According to DFT-r2SCAN, tetragonal Rb3CdF5 (#123) has a unit cell volume of 185.0 Å³ and a number of formula units Z of 1.
At the PET-OMat-S (machine-learned potential) level, rhombohedral Cd5Hg2S7 (#160) shows a unit-cell volume (hexagonal axes, 42 atoms) of 1108 Å³.
According to DFT-r2SCAN, rhombohedral Na3Al2O4F (#166) has a volume of the conventional unit cell (hexagonal axes) of 291.6 Å³, a number of formula units Z of 3 and a volume per atom of 9.720 Å³.
At the DFT-r2SCAN level, tetragonal Ti4ON (#109) shows a unit cell volume (24 atoms) of 293.5 Å³.
According to DFT-r2SCAN, Nb3Sn2B4 (Immm) has a volume of the conventional unit cell (18 atoms) of 248.8 Å³ and a volume per atom of 13.82 Å³.
At the PBEsol+D3 level, RbTlS (P3m1) shows a unit-cell volume of 98.50 Å³, a number of atoms in the cell of 3 and a volume per atom of 32.83 Å³.
According to r2SCAN+rVV10, orthorhombic GaSb (gallium(III) antimonide) (#57) has a cell volume of 201.2 Å³ and a number of formula units Z of 4.
According to DFT-HSE06, monoclinic Pb3(PO4)2 (lead orthophosphate) (#15) has a volume of the unit cell of 811.2 Å³, a number of atoms in the cell of 52 and a volume per atom of 15.60 Å³.
According to DFT-r2SCAN, trigonal Ca5Ta4O15 (#165) has a unit-cell volume of 596.2 Å³ and a number of atoms in the cell of 48.
At the HSE06+D3 level, AgCd2GaTe4 (I-42m) shows a unit cell volume (16 atoms) of 501.1 Å³ and a volume per atom of 31.32 Å³.
According to MACE-MPA-0 (machine-learned potential), rhombohedral BiRuO3 (#161) has a unit cell volume (hexagonal axes) of 383.5 Å³ and a number of atoms in the cell of 30.
At the r2SCAN+rVV10 level, cubic KTlO (#216) shows a unit cell volume of 1129 Å³ and a number of formula units Z of 16.
At the DFT-r2SCAN level, cubic Au5Hg8 (#217) shows a unit-cell volume (Z = 4) of 1070 Å³.
According to r2SCAN+D3(BJ), Sn2O3H2 (R-3) has a unit cell volume (hexagonal axes) of 1089 Å³ and a number of formula units Z of 12.
At the DFT-r2SCAN level, hexagonal BaAl5 (#191) shows a volume of the unit cell of 137.3 Å³ and a number of atoms in the cell of 6.
According to DFT-r2SCAN, TiNbNi6 (P63/mmc) has a cell volume V of 188.0 Å³ and a number of formula units Z of 2.
According to r2SCAN0, cubic AgSbO3 (silver metaantimonate) (#227) has a volume of the unit cell of 1066 Å³ and a number of formula units Z of 16.
At the MS1 level, orthorhombic Nb2PdSi2 (#71) shows a cell volume V of 151.1 Å³ and a number of atoms in the cell of 10.
According to DFT-HSE06, HgTh2N2Te2 (P42/nmc) has a cell volume V (Z = 2) of 345.4 Å³.
According to r2SCAN0, monoclinic KSi2P3 (#15) has a conventional cell volume (96 atoms) of 2155 Å³ and a volume per atom of 22.45 Å³.
According to DFT-HSE06, hexagonal La3Ag2NiSn3 (#189) has a unit cell volume (Z = 1) of 223.0 Å³.
According to DFT-r2SCAN, ScTa3O6 (P6322) has a volume of the conventional unit cell (20 atoms) of 236.2 Å³.
According to HSEsol, LaNi (P21/m) has a unit cell volume of 88.03 Å³ and a number of atoms in the cell of 4.
According to DFT-r2SCAN, WNiB (C2/m) has a unit cell volume of 123.0 Å³ and a number of atoms in the cell of 12.